Calculated properties

Sc<sub>3</sub>MgZn<sub>4</sub> (I4/mmm, No. 139); r2SCAN; E above hull: 0.0 meV per atom; cohesion energy: 2.83 eV/atom; N(E<sub>F</sub>): 0.40 per eV per atom; bare electronic specific heat coefficient γ: 7.52 mJ/(mol K²); ρ: 4.86 g/cc
Y8Ga3Se4S (R-3m); r2SCAN; E above hull: 46 meV per atom; cohesion energy: 4.99 eV/atom; N(E<sub>F</sub>): 0.29 per eV per atom; bare electronic specific heat coefficient γ: 10.9 mJ/(mol K²); ρ: 5.39 g/cc
Sr<sub>4</sub>CaAu<sub>5</sub> (P4/mmm, No. 123); r2SCAN; E above hull: 57 meV per atom; cohesion energy: 3.41 eV/atom; N(E<sub>F</sub>): 0.66 per eV per atom; bare electronic specific heat coefficient γ: 15.6 mJ/(mol K²); ρ: 8.54 g/cc; DFT+SOC formation energy: -0.768 eV/atom
Cs<sub>3</sub>Ag<sub>2</sub>BaBr<sub>9</sub> (P-3m1, No. 164); r2SCAN+rVV10; E above hull: 84 meV per atom; cohesion energy: 3.05 eV/atom; N(E<sub>F</sub>): 0.30 per eV per atom; bare electronic specific heat coefficient γ: 10.8 mJ/(mol K²); ρ: 4.55 g/cc
Mn<sub>2</sub>RhPd (Cmmm, No. 65); r2SCAN; E above hull: 15 meV per atom; cohesion energy: 4.47 eV/atom; N(E<sub>F</sub>): 0.59 per eV per atom; bare electronic specific heat coefficient γ: 5.60 mJ/(mol K²); ρ: 9.27 g/cc
YbPdSn (P-62m); r2SCAN; E above hull: 19 meV per atom; cohesion energy: 4.00 eV/atom; N(E<sub>F</sub>): 1.07 per eV per atom; bare electronic specific heat coefficient γ: 7.59 mJ/(mol K²); ρ: 10.19 g/cc; DFT+SOC formation energy: -0.891 eV/atom
Sc2Ti3Ga4 (P21/c); r2SCAN; E above hull: 8 meV per atom; cohesion energy: 4.30 eV/atom; N(E<sub>F</sub>): 0.68 per eV per atom; bare electronic specific heat coefficient γ: 14.49 mJ/(mol K²); ρ: 5.28 g/cc
TiVPtZn (F-43m, No. 216); r2SCAN; E above hull: 0.0 meV per atom; cohesion energy: 4.78 eV/atom; N(E<sub>F</sub>): 0.02 per eV per atom; bare electronic specific heat coefficient γ: 0.20 mJ/(mol K²); ρ: 10.17 g/cc; DFT+SOC formation energy: -0.645 eV/atom
VMoGe4 (C2/m); r2SCAN; E above hull: 92 meV per atom; cohesion energy: 4.40 eV/atom; N(E<sub>F</sub>): 0.24 per eV per atom; bare electronic specific heat coefficient γ: 3.36 mJ/(mol K²); ρ: 8.17 g/cc
Cr2MnPd9 (P4/mmm); r2SCAN; E above hull: 8 meV per atom; cohesion energy: 4.15 eV/atom; N(E<sub>F</sub>): 1.16 per eV per atom; bare electronic specific heat coefficient γ: 32.8 mJ/(mol K²); ρ: 10.46 g/cc
YFeCo<sub>3</sub>B (P6/mmm, No. 191); r2SCAN; E above hull: 74 meV per atom; cohesion energy: 5.11 eV/atom; N(E<sub>F</sub>): 0.69 per eV per atom; bare electronic specific heat coefficient γ: 9.72 mJ/(mol K²); ρ: 7.31 g/cc
LaYW<sub>2</sub>C<sub>3</sub> (Cm, No. 8); r2SCAN; E above hull: 44 meV per atom; cohesion energy: 6.99 eV/atom; N(E<sub>F</sub>): 0.25 per eV per atom; bare electronic specific heat coefficient γ: 4.06 mJ/(mol K²); ρ: 9.54 g/cc; DFT+SOC formation energy: -0.292 eV/atom
MoNi6Al (P4/mmm); r2SCAN; E above hull: 24 meV per atom; cohesion energy: 4.86 eV/atom; N(E<sub>F</sub>): 0.81 per eV per atom; bare electronic specific heat coefficient γ: 15.20 mJ/(mol K²); ρ: 8.75 g/cc
La<sub>4</sub>GaC (Cmc2<sub>1</sub>, No. 36); r2SCAN; E above hull: 70 meV per atom; cohesion energy: 4.65 eV/atom; N(E<sub>F</sub>): 0.67 per eV per atom; bare electronic specific heat coefficient γ: 9.54 mJ/(mol K²); ρ: 6.18 g/cc
YPdSi (Imm2, No. 44); r2SCAN; E above hull: 6 meV per atom; cohesion energy: 5.34 eV/atom; N(E<sub>F</sub>): 0.35 per eV per atom; bare electronic specific heat coefficient γ: 2.46 mJ/(mol K²); ρ: 6.59 g/cc
FeAuAl<sub>2</sub> (P4/mmm, No. 123); r2SCAN; E above hull: 91 meV per atom; cohesion energy: 4.10 eV/atom; N(E<sub>F</sub>): 0.40 per eV per atom; bare electronic specific heat coefficient γ: 3.76 mJ/(mol K²); ρ: 8.96 g/cc; DFT+SOC formation energy: -0.301 eV/atom
La<sub>2</sub>MgNi<sub>9</sub> (R3m, No. 160); r2SCAN; E above hull: 4 meV per atom; cohesion energy: 4.52 eV/atom; N(E<sub>F</sub>): 0.72 per eV per atom; bare electronic specific heat coefficient γ: 20.3 mJ/(mol K²); ρ: 8.04 g/cc
Sc<sub>6</sub>Pd<sub>5</sub>In (Immm, No. 71); r2SCAN; E above hull: 31 meV per atom; cohesion energy: 4.75 eV/atom; N(E<sub>F</sub>): 0.64 per eV per atom; bare electronic specific heat coefficient γ: 18.0 mJ/(mol K²); ρ: 6.82 g/cc
CaSc5 (Cm); r2SCAN; E above hull: 104 meV per atom; cohesion energy: 3.60 eV/atom; N(E<sub>F</sub>): 0.75 per eV per atom; bare electronic specific heat coefficient γ: 10.62 mJ/(mol K²); ρ: 2.72 g/cc
SrEuN<sub>4</sub> (C2, No. 5); r2SCAN; E above hull: 10 meV per atom; cohesion energy: 4.58 eV/atom; N(E<sub>F</sub>): 0.43 per eV per atom; bare electronic specific heat coefficient γ: 6.12 mJ/(mol K²); ρ: 5.63 g/cc
SrLaIn6 (P4/mmm); r2SCAN; E above hull: 62 meV per atom; cohesion energy: 3.00 eV/atom; N(E<sub>F</sub>): 0.56 per eV per atom; bare electronic specific heat coefficient γ: 10.56 mJ/(mol K²); ρ: 6.91 g/cc
NbIr<sub>6</sub>Zn<sub>5</sub> (Cmmm, No. 65); r2SCAN; E above hull: 63 meV per atom; cohesion energy: 5.07 eV/atom; N(E<sub>F</sub>): 0.32 per eV per atom; bare electronic specific heat coefficient γ: 9.0 mJ/(mol K²); ρ: 15.59 g/cc; DFT+SOC formation energy: -0.332 eV/atom
Ba<sub>3</sub>Ag<sub>9</sub>Ga<sub>2</sub> (Immm, No. 71); r2SCAN; E above hull: 78 meV per atom; cohesion energy: 2.87 eV/atom; N(E<sub>F</sub>): 0.48 per eV per atom; bare electronic specific heat coefficient γ: 16.0 mJ/(mol K²); ρ: 7.50 g/cc
SrTa<sub>3</sub>Se<sub>6</sub> (P6<sub>3</sub>/mcm, No. 193); r2SCAN+rVV10; E above hull: 0.0 meV per atom; cohesion energy: 5.55 eV/atom; N(E<sub>F</sub>): 0.37 per eV per atom; bare electronic specific heat coefficient γ: 8.8 mJ/(mol K²); ρ: 7.49 g/cc; DFT+SOC formation energy: -1.228 eV/atom